Computed values

orthorhombic Ti<sub>6</sub>Sn<sub>5</sub>
functional: r2SCAN meta-GGA
mean Bader charge (Ti): 0.91 e
mean Bader charge (Sn): -1.09 e

SrIrPd<sub>2</sub>Al<sub>4</sub> in R-3m, No. 166
functional: r2SCAN meta-GGA
states at Fermi level with spin-orbit coupling: 0.46 per eV per atom

Ba<sub>2</sub>SrMg<sub>2</sub>Bi<sub>4</sub> in C2/m, No. 12
functional: DFT (PBEsol)
lowest optical phonon at the zone centre (negative if imaginary): 42.74 cm⁻¹

Ta<sub>4</sub>CoNi in I422, No. 97
functional: r2SCAN meta-GGA
interband ε2 (0.5 eV): 71
interband ε2 (0.75 eV): 57
interband ε2 (1 eV): 50
interband ε2 (1.25 eV): 43
interband ε2 (1.5 eV): 39
interband ε2 (2 eV): 26